Computed values

[r²SCAN] Mn2Fe2AlB4 in Immm: bulk modulus = 183 GPa